DFT results

Crystal, Method, Remark, Result
"non-crystalline Si–Ti–O (26.7 at.% Si, 6.7 at.% Ti and 66.7 at.% O)", r2SCAN+rVV10, a learned potential made the glass; the cells have voids, harmonic specific heat at 500 K 0.930 J g⁻¹ K⁻¹; harmonic specific heat at 600 K 0.988 J g⁻¹ K⁻¹
a-ZrWBP (atomic ratio Zr:W:B:P = 69:19:7:5), r2SCAN meta-GGA, a learned potential made the glass, harmonic specific heat at 500 K 0.242 J g⁻¹ K⁻¹; harmonic specific heat at 600 K 0.244 J g⁻¹ K⁻¹
"non-crystalline Si–Al–Ba–O–N (26.1 at.% Si, 10.3 at.% Al, 3.2 at.% Ba, 39.9 at.% O and 20.6 at.% N)", r2SCAN+rVV10, a learned potential made the glass, harmonic specific heat at 500 K 0.844 J g⁻¹ K⁻¹; harmonic specific heat at 600 K 0.897 J g⁻¹ K⁻¹
"non-crystalline Al–Si–Sr–O (23.1 at.% Al, 8.8 at.% Si, 8 at.% Sr and 60.2 at.% O)", r2SCAN+rVV10, a learned potential made the glass, harmonic specific heat at 100 K 0.246 J g⁻¹ K⁻¹; harmonic specific heat at 150 K 0.378 J g⁻¹ K⁻¹; harmonic specific heat at 200 K 0.488 J g⁻¹ K⁻¹; harmonic specific heat at 250 K 0.578 J g⁻¹ K⁻¹; harmonic specific heat at room temperature 0.651 J g⁻¹ K⁻¹; harmonic specific heat at 400 K 0.755 J g⁻¹ K⁻¹